When AuGaAl (No. 129) is calculated with DFT (r2SCAN), the avg. Bader charge (Au) is -2.40 e, the avg. Bader charge (Ga) is 0.49 e and the avg. Bader charge (Al) is 1.91 e.